With optB86b-vdW, we obtain for Zn2BC2 (I4/mmm) a calculated band-gap energy of 0.00 eV.
With DFT (r2SCAN), we obtain for Ba<sub>2</sub>YTiO<sub>6</sub> (Fm-3m, cubic) a calculated band-gap energy of 0.00 eV.
Experiment gives ZrSiO4 (phase not stated) a band gap of 6.5 eV (approximate). With DFT (r2SCAN), we obtain for ZrSiO<sub>4</sub> (zirconium(IV) silicate) (I-4m2, tetragonal) a calculated band-gap energy of 3.77 eV.
Calculations on Li<sub>4</sub>GaCr<sub>3</sub>O<sub>8</sub> (P2/m, monoclinic) with hybrid DFT (HSE06) yield a calculated band-gap energy of 5.12 eV.
With hybrid DFT (HSE06), we obtain for MgCd<sub>2</sub>Hg<sub>2</sub>Se<sub>5</sub> (Imm2, orthorhombic) a calculated band-gap energy of 1.00 eV.
Calculations on Zr3O5Cl2 (C2/m) with hybrid DFT (HSE06) yield a calculated band-gap energy of 4.88 eV.
With hybrid DFT (HSE06), we obtain for CaGa<sub>2</sub>O(BO<sub>3</sub>)<sub>2</sub> (R32, rhombohedral) a calculated band-gap energy of 5.76 eV.
Calculations on Na<sub>2</sub>Sb(SO<sub>4</sub>)F<sub>3</sub> (Cmce, orthorhombic) with DFT (r2SCAN) yield a calculated band-gap energy of 5.09 eV.
With hybrid DFT (HSE06), we obtain for HgCdSe<sub>2</sub> (P3m1, trigonal) a calculated band-gap energy of 0.58 eV.
With hybrid DFT (HSE06), we obtain for LiAc2TcO6 (P21/c) a calculated band-gap energy of 1.59 eV.
With optPBE-vdW, we obtain for Zr6FeNi (I4/mmm) a calculated band-gap energy of 0.00 eV.
Calculations on Nb2Pd (I4/mcm) (-0.8% biaxial strain in the (001) plane) with optB86b-vdW yield a calculated band-gap energy of 0.00 eV.
Calculations on CsV<sub>2</sub>Br<sub>6</sub> (C2/m, monoclinic) with hybrid DFT (HSE06) yield a calculated band-gap energy of 1.14 eV.
With DFT (r2SCAN), we obtain for HoBi2O4Br (P4/mmm) (remark: 4f levels left out) a calculated band-gap energy of 1.84 eV.
With r2SCAN+U, we obtain for Co(SO<sub>4</sub>)F (P-1, triclinic) a calculated band-gap energy of 1.30 eV.
With DFT (r2SCAN), we obtain for Co<sub>2</sub>UN<sub>2</sub> (P-3m1, trigonal) a calculated band-gap energy of 0.00 eV.
With mBJ, we obtain for GaScIn<sub>2</sub>N<sub>4</sub> (Cm, monoclinic) a calculated band-gap energy of 2.11 eV.
With r2SCAN0, we obtain for B<sub>4</sub>NP<sub>2</sub>As (R3m, rhombohedral) a calculated band-gap energy of 1.68 eV.
With hybrid DFT (HSE06), we obtain for CsNaCeS<sub>3</sub> (P2<sub>1</sub>/m, monoclinic) a calculated band-gap energy of 2.25 eV.
With hybrid DFT (HSE06), we obtain for a sheet of Pb2CdO2Cl2 (C2/m) (1 layer) a calculated band-gap energy of 4.23 eV.
With hybrid DFT (HSE06), we obtain for ZnBeI<sub>4</sub> (I222, orthorhombic) a calculated band-gap energy of 4.08 eV.
Calculations on TaMo<sub>3</sub>C<sub>2</sub>N<sub>2</sub> (P-6m2, hexagonal) with r2SCAN+SOC yield a calculated band-gap energy of 0.00 eV.
Calculations on monoclinic CuO6PtSb (C2/c) with r2SCAN+U yield a calculated band-gap energy of 0.18 eV.
With hybrid DFT (HSE06), we obtain for BaGeSe2 (Pbcm) a calculated band-gap energy of 2.09 eV.